Computed values

PdCu3 (P63/mmc) was studied in MEAM (force field), where its unit-cell volume equals 96.24 Å³ and its number of atoms in the cell equals 8.
Within r²SCAN, MgZr₆Ga (Fm3̄m) is found to have a unit-cell volume of 685.1 Å³ and a number of atoms in the cell of 32.
Within r²SCAN, CuV₂Se₄ (Pm) is found to have a unit-cell volume (Z = 1) of 141.4 Å³.
Within r2SCAN+rVV10, Sr₂SnC₃ (C2/m) is found to have a unit-cell volume of 2728 Å³ and a number of atoms in the cell of 120.
Within r²SCAN, WRe₂C₂ (P6₃/mmc) is found to have a unit-cell volume of 110.8 Å³ and a number of formula units Z of 2.
Within MACE-MPA-0 (machine-learned potential), ST12 Si is found to have a unit-cell volume of 216.2 Å³ and a number of atoms in the cell of 12.
Within SevenNet-l3i5 (machine-learned potential), B19 TiAu martensite is found to have a unit-cell volume (Z = 2) of 68.52 Å³ and a volume per atom of 17.13 Å³.
Ag₂ZnGeS₄ (Pc) was studied in HSE06, where its unit-cell volume (16 atoms) equals 349.9 Å³.